DFT results

We ran PBEsol+DMFT on CaNiGa6 (space group P4/mmm) and found that its electronic heat capacity coefficient γ is 5.040 mJ/(mol K²).

We ran PBEsol+DMFT on CaCo2Sn7 (space group I4/mmm) and found that its electronic heat capacity coefficient γ is 13.01 mJ/(mol K²).

When the (100) surface of NdNi2P2 (space group I4/mmm) (3.9 Å film) is calculated with PBEsol+DMFT, the electronic heat capacity coefficient γ is 6.940 mJ/(mol K²).

We ran PBEsol+DMFT on Fe5Ir4 (space group I4/mmm) (remark: not the ground state) and found that its electronic heat capacity coefficient γ is 123.84 mJ/(mol K²).

When RuIrCuZn (space group F-43m) is calculated with PBEsol+DMFT, the electronic heat capacity coefficient γ is 8.712 mJ/(mol K²).

We ran PBEsol+DMFT on RuPt2AgCu4 (space group R-3m) and found that its electronic heat capacity coefficient γ is 32.456 mJ/(mol K²).

We ran PBEsol+DMFT on Co3NiSe4S4 (space group C2/m) and found that its electronic heat capacity coefficient γ is 18.32 mJ/(mol K²).

We ran PBEsol+DMFT on CoZn (space group Pm-3m) and found that its electronic heat capacity coefficient γ is 10.674 mJ/(mol K²).